compound & symmetry & theory & result \\
\hline
Bi2FeAlO6 & P4/mmm & PBEsol & unit-cell volume 107.4 Å³; number of atoms in the cell 10 \\
cubic BiF6Lu & Fm-3m, No. 225 & r2SCAN & unit-cell volume (Z = 4) 680.3 Å³; volume per atom 21.26 Å³ \\